Calculated properties

Crystal	Space group	Theory	Silver 4d occupation number per atom	Centre of gravity of the occupied Ag 4d states with respect to the Fermi energy [eV]	Aluminum 3p occupation number per atom	Centre of gravity of the occupied Al 3p states with respect to the Fermi energy [eV]	Germanium 4s occupation number per atom	Centre of gravity of the occupied Ge 4s states with respect to the Fermi energy [eV]
Sr2AgAl4Ge3 (strontium silver aluminum germanide)	P-4m2	r2SCAN meta-GGA	9.8	-5.78	2.2	-4.08	1.4	-9.26